{"compound": "La4Au3Ge", "space_group": "No. 25", "method": "DFT-HSE06", "cell volume (8 atoms) [Å³]": 223.7}
{"compound": "AsSI", "space_group": "No. 12", "method": "r2SCAN+rVV10", "volume of the unit cell [Å³]": 331.7, "number of atoms in the cell": 12}
{"compound": "Bi2FeInO6", "space_group": "R3", "method": "MACE-MPA-0 (machine-learned potential)", "unit cell volume (hexagonal axes, 30 atoms) [Å³]": 421.5, "volume per atom [Å³]": 14.05}
{"compound": "Sc2GeTe4", "space_group": "No. 166", "method": "DFT-r2SCAN", "cell volume V (hexagonal axes, Z = 3) [Å³]": 631.1}
{"compound": "Cd3WS6", "space_group": "No. 225", "method": "DFT-PBE", "unit cell volume (40 atoms) [Å³]": 958.6}
{"compound": "RbBiCl4", "space_group": "No. 36", "method": "r2SCAN+rVV10", "unit cell volume [Å³]": 781.7, "number of atoms in the cell": 24}
{"compound": "HfTi2N2", "space_group": "No. 71", "method": "PET-OMAD-S (machine-learned potential)", "unit cell volume (10 atoms) [Å³]": 120.3}
{"compound": "Ca2HgSn", "space_group": "No. 225", "method": "DFT-r2SCAN", "volume of the conventional unit cell [Å³]": 447.2, "number of formula units Z": 4}
{"compound": "Rb3Tl3PuBr8", "space_group": "No. 166", "method": "r2SCAN+U", "unit cell volume (hexagonal axes, 45 atoms) [Å³]": 1871}
{"compound": "Ba2TiO4", "space_group": "No. 14", "method": "DFT-HSE06", "conventional cell volume (Z = 4) [Å³]": 498.7}
{"compound": "Fe2B", "space_group": "I4/mcm", "method": "SevenNet-0 (machine-learned potential)", "cell volume V [Å³]": 108.2, "number of atoms in the cell": 12}
{"compound": "Cs2HgGe4", "space_group": "No. 59", "method": "r2SCAN+rVV10", "unit cell volume (14 atoms) [Å³]": 477.4}
{"compound": "Sr2GaSbO6", "space_group": "I4/m", "method": "r2SCAN+rVV10", "volume of the conventional unit cell (20 atoms) [Å³]": 241.8, "volume per atom [Å³]": 12.09}
{"compound": "PbCaFeNbO6", "space_group": "No. 216", "method": "DFT-PBE", "cell volume [Å³]": 511.3, "number of atoms in the cell": 40}
{"compound": "In4N2PAs", "space_group": "No. 6", "method": "DFT-PBEsol", "unit cell volume (Z = 1) [Å³]": 165.5}
{"compound": "Zr2InN", "space_group": "P63/mmc", "method": "r2SCAN+rVV10", "unit-cell volume [Å³]": 138.6, "number of formula units Z": 2, "volume per atom [Å³]": 17.33}
{"compound": "Hf2ZrC2N", "space_group": "No. 164", "method": "DFT-r2SCAN", "unit cell volume [Å³]": 74.52, "number of formula units Z": 1, "volume per atom [Å³]": 12.42}
{"compound": "B1 RbCl", "method": "DFT-r2SCAN", "conventional cell volume (8 atoms) [Å³]": 289.4}
{"compound": "LiAlO2", "space_group": "No. 141", "method": "DFT-r2SCAN", "unit cell volume [Å³]": 124.2, "number of atoms in the cell": 16}
{"compound": "Zr3NbV8", "space_group": "No. 160", "method": "DFT-r2SCAN", "volume of the conventional unit cell (hexagonal axes) [Å³]": 593.3, "number of formula units Z": 3}
{"compound": "BaCaCu8P4", "space_group": "No. 12", "method": "DFT-r2SCAN", "unit cell volume [Å³]": 458.1, "number of formula units Z": 2}
{"compound": "BiAl2S4", "space_group": "P4/nnc", "method": "HSE06+D3", "conventional cell volume (28 atoms) [Å³]": 633.4}
{"compound": "Ru2Ni5Ge2Si2", "space_group": "P3m1", "method": "MACE-MPA-0 (machine-learned potential)", "volume of the unit cell (Z = 1) [Å³]": 141.8}
{"compound": "OsSiAsP", "space_group": "Pnma", "method": "DFT-r2SCAN", "unit cell volume (Z = 4) [Å³]": 262.1}